1. MgCd3O4 (space group Pmmm, No. 47), +3% (001) biaxial strain: PET-OMat-S (machine-learned potential) volume 13.2 Å³ per atom
2. LaCuGa (space group P63/mmc, No. 194): r2SCAN colour CIELAB (L*) 71, colour CIELAB (a*) 6, colour CIELAB (b*) 1, colour CIELAB (C*) 6
3. Ho2Ti3Si4 (space group P41212): r2SCAN site moments without 4f moments (Ho) 0.04 μB
4. SrZnOTe (space group P63mc, No. 186): r2SCAN powder d 4.15 pm/V, largest d with pump and harmonic polarised alike 7.03 pm/V, Miller ratio 0.047 pm/V